Q: What does DFT (PBEsol) give for ordered In<sub>0.5</sub>Ga<sub>0.25</sub>Al<sub>0.25</sub>P (P3m1, No. 156)?
A: The unit cell volume (8 atoms) is 182.2 Å³.

Q: What does DFT (PBE) give for Hf<sub>4</sub>Ti<sub>2</sub>C<sub>3</sub>N<sub>3</sub> (Pm, No. 6)?
A: The unit cell volume (12 atoms) is 137.8 Å³ and the volume per atom is 11.49 Å³.